Calculated properties

At the HSE06 level, a random alloy of Ba0.369Sr0.631O (Fm-3m) shows a calculated band gap of 4.01 eV.
At the HSE06+D3 level, ThTe2 (P-3m1, #164) shows a calculated band gap of 1.58 eV.
According to an optimally tuned hybrid with spin-orbit coupling, GaSe2 (P-1, #2) has a calculated band gap of 1.75 eV.
According to PBEsol, Cd2Zn4SSe5 (Cm) has a calculated band gap of 0.96 eV.